Computed values

Ba4SbTe2Br [I4/mmm]
functional: MS-B86bl
unit cell volume: 712.2 Å³
number of formula units Z: 2
volume per atom: 44.51 Å³